Calculated properties

SnHF3 (P21/c) | r2SCAN+rVV10 | volume of the conventional unit cell 282.2 Å³ | number of atoms in the cell 20 | volume per atom 14.11 Å³
FeAlCrO4 (Imma) | r2SCAN | volume of the conventional unit cell (28 atoms) 279.7 Å³
Ba2Au3Ge (Pmm2) | PBEsol | volume of the conventional unit cell (Z = 1) 161.7 Å³
CuPt-type InGaP2 | PBE | volume of the conventional unit cell (hexagonal axes, 12 atoms) 283.5 Å³ | volume per atom 23.62 Å³
antifluorite disodium selenide (Fm-3m) | rSCAN | volume of the conventional unit cell 313.6 Å³ | number of atoms in the cell 12
YCuSn (P4/nmm) | HISS+SOC | volume of the conventional unit cell 132.2 Å³ | number of formula units Z 2
Sc5Cu2In4 (Pbam) | r2SCAN | volume of the conventional unit cell 445.1 Å³ | number of formula units Z 2
CoRuGeSi (Pmn21) | MACE-MPA-0 (machine-learned potential) | volume of the conventional unit cell (Z = 2) 108.9 Å³